| Compound | Symmetry | Method | Result |
|---|---|---|---|
| CaMg<sub>2</sub>Pt<sub>2</sub> | I4/mmm | DFT-r2SCAN | modulus of elasticity in shear 27.2 GPa; E-modulus 73.5 GPa; negative ratio of transverse to axial strain 0.35; D<sub>calc</sub> 7.77 g/cm^3; bulk modulus of elasticity 78.6 GPa; A^U 0.31 |
| Nb<sub>6</sub>RhPt<sub>5</sub> | Immm | DFT-r2SCAN | modulus of elasticity in shear 121 GPa; E-modulus 312 GPa; negative ratio of transverse to axial strain 0.29; D<sub>calc</sub> 14.1 g/cm^3; bulk modulus of elasticity 247 GPa; A^U 1.1 |
| Zr2PdAl6 | P-3m1 | DFT-r2SCAN | modulus of elasticity in shear 57.4 GPa; E-modulus 148 GPa; negative ratio of transverse to axial strain 0.29; D<sub>calc</sub> 4.86 g/cm^3; bulk modulus of elasticity 118 GPa; A^U 0.28 |
| MgMn<sub>2</sub>Rh<sub>2</sub>O<sub>8</sub> | Imm2 | r2SCAN+U | modulus of elasticity in shear 59 GPa; E-modulus 154 GPa |
| GaAl15C4O16 | Pm | DFT-r2SCAN | modulus of elasticity in shear 72 GPa; E-modulus 183 GPa |
| Ti<sub>2</sub>CoSi<sub>2</sub> | C2/m | DFT-r2SCAN | modulus of elasticity in shear 99.7 GPa; E-modulus 249 GPa; negative ratio of transverse to axial strain 0.25; D<sub>calc</sub> 5.08 g/cm^3; bulk modulus of elasticity 167 GPa; A^U 0.28 |
| ScTiN<sub>2</sub> | P4/mmm | DFT-r2SCAN | modulus of elasticity in shear 193 GPa; E-modulus 461 GPa |
| Ce<sub>2</sub>Ni<sub>3</sub>Si<sub>5</sub> | Ibam | DFT-r2SCAN | modulus of elasticity in shear 83.1 GPa; E-modulus 205 GPa; negative ratio of transverse to axial strain 0.23; D<sub>calc</sub> 6.34 g/cm^3; bulk modulus of elasticity 127 GPa; A^U 0.22 |
| Yb2ZnOsO6 | C2/m | DFT-r2SCAN | modulus of elasticity in shear 46.7 GPa; E-modulus 128 GPa; negative ratio of transverse to axial strain 0.37; D<sub>calc</sub> 9.90 g/cm^3; bulk modulus of elasticity 158 GPa; A^U 0.68 |
| Ba<sub>2</sub>Zn<sub>3</sub>Sn<sub>4</sub>Ge | P-4m2 | DFT-r2SCAN | modulus of elasticity in shear 23.7 GPa; E-modulus 61.3 GPa; negative ratio of transverse to axial strain 0.29; D<sub>calc</sub> 6.45 g/cm^3; bulk modulus of elasticity 49.8 GPa; A^U 1.0 |